r²SCAN predicts that Zn$_2$Pd$_9$Mn in P4/mmm has a distance to the convex hull of 36 meV atom⁻¹, a cohesive energy per atom of 3.92 eV per atom, a density of states at the Fermi energy of 0.95 per eV per atom, a bare electronic specific heat coefficient γ of 26.9 mJ/(mol K²) and a volumetric mass density of 10.82 g/cm^3.
r²SCAN predicts that CoHfY$_2$ in Pnma has a distance to the convex hull of 208 meV atom⁻¹, a cohesive energy per atom of 4.83 eV per atom, a density of states at the Fermi energy of 1.06 per eV per atom, a bare electronic specific heat coefficient γ of 9.96 mJ/(mol K²), a volumetric mass density of 7.30 g/cm^3 and a formation energy with SOC of -0.002 eV per atom.
r²SCAN predicts that Cu$_2$Pt$_2$La$_3$Ge$_4$ in Immm has a distance to the convex hull of 95 meV atom⁻¹, a cohesive energy per atom of 5.06 eV per atom, a density of states at the Fermi energy of 0.66 per eV per atom, a bare electronic specific heat coefficient γ of 17.1 mJ/(mol K²), a volumetric mass density of 8.88 g/cm^3 and a formation energy with SOC of -0.829 eV per atom.
r2SCAN, harmonic gives Ga$_2$BaSe$_4$ in Cccm a r2SCAN ratio of the top to the bottom of the first phonon gap (1 if gapless) of 1.11, a ZPVE (r²SCAN) of 26.2 meV atom⁻¹ and a r2SCAN phonon entropy S$_{ph}$(298 K) of 275.8 J/(mol K).
r²SCAN gives Ga$_2$Zn$_{10}$Ca in Fmmm a distance to the convex hull of 80 meV atom⁻¹, a cohesive energy per atom of 1.85 eV per atom, a density of states at the Fermi energy of 0.22 per eV per atom, a bare electronic specific heat coefficient γ of 6.9 mJ/(mol K²) and a volumetric mass density of 6.74 g/cm^3.
PBEsol+DMFT gives TiRh4Zn2Mg in P4/mmm (on the lattice of TiRh4Zn2Al) a Sommerfeld coefficient γ of 7.240 mJ/(mol K²).
r2SCAN+rVV10 predicts that HfU$_3$Tl$_3$S$_8$ in R-3m has a distance to the convex hull of 63 meV atom⁻¹, a cohesive energy per atom of 5.17 eV per atom, a density of states at the Fermi energy of 0.17 per eV per atom, a bare electronic specific heat coefficient γ of 6.0 mJ/(mol K²), a volumetric mass density of 7.14 g/cm^3 and a formation energy with SOC of -1.368 eV per atom.
PBEsol+DMFT predicts that Al$_2$Fe$_3$Si in P-3m1 has a Sommerfeld coefficient γ of 21.618 mJ/(mol K²).